Computed values

When the V_Se defect in ordered ZnSe₀.₅S₀.₅ [R3m] is calculated with r2SCAN with HSE06 band edges, the zero-phonon transition energy for hole capture by the q = +1 defect is 1.67 eV, the d_FC (hole capture, initial charge state +1) is 1.27 eV, the mean energy of the phonons coupled to hole capture by a centre of charge +1 is 14 meV, the Huang–Rhys factor (lower bound) for hole capture in the +1 charge state is 88.4 and the classical hole capture barrier (q = +1) is 0.03 eV. We ran r2SCAN+rVV10 on a-SiYOx (Si:Y = 77:23) (remark: a learned potential made the glass) and found that its mass density ρ_m is 2.91 g/cm3.